First-principles data

When an Ag-site vacancy in AgCd2GaS4 (silver cadmium gallium sulfide) (I-42m) is calculated with DD-RSH-CAM (remark: further charges may be stable), the (+1/-1) transition level above the valence band is 0.61 eV and the (+1/-1) transition level below the conduction band is 2.08 eV.